Within HSE06, La₃Ni₂O₇-2222 (No. 63) is found to have a unit-cell volume of 603.8 Å³ and a number of atoms in the cell of 48. Na₅Ti₂Sb₄ (No. 5) was studied in r2SCAN, where its unit cell volume equals 645.9 Å³, its number of formula units Z equals 2 and its volume per atom equals 29.36 Å³.